Simulation summary

Task: estimate the hybrid DFT (HSE06) result for tetragonal AlGaAs2(100) [zincblende (110)] on tetragonal InGaP2(112) [zincblende (110)], lattice match 3 (remark: not checked against measurements).
Answer: valence offset (film less substrate) 0.14 eV and conduction offset (film less substrate) 0.11 eV